Computed values

Formula	Method	Remark	Hole barrier height [eV]	Internal photoemission threshold [eV]
amorphous Al2Hf2O7/4H-SiC (0001)	r2SCAN with dielectric-dependent hybrid r2SCAN band edges	a learned potential made the glass; this method failed its lab check	2.36	4.63